Computed values

Formula	Space group	Theory	Result
Ba1 Ca1 Ni1 Zn1	R3m	r2SCAN+rVV10	average Ba Bader charge 0.85 e; average Ca Bader charge 0.94 e; average Ni Bader charge -1.15 e; average Zn Bader charge -0.65 e
Sb1 Sc6 Se3	P21/m	r2SCAN	bulk elastic modulus 70 GPa